Within HSE06 with spin-orbit coupling, HgAg$_{2}$GeTeSe$_{3}$ (Cm) is found to have an excess of the least direct gap over the band gap by HSE06 with spin-orbit coupling of 0.00 eV and a narrowing of HSE06's band gap by spin-orbit coupling of 0.07 eV.
Ga3Al5Sb8 (P-4) was studied in HSE06 with spin-orbit coupling, where its excess of the least direct gap over the band gap by HSE06 with spin-orbit coupling equals 0.12 eV and its narrowing of HSE06's band gap by spin-orbit coupling equals 0.22 eV.
CaC$_{4}$O$_{4}$ (I4/mcm) was studied in HSE06 with spin-orbit coupling, where its excess of the least direct gap over the band gap by HSE06 with spin-orbit coupling equals 0.33 eV and its narrowing of HSE06's band gap by spin-orbit coupling equals 0.00 eV.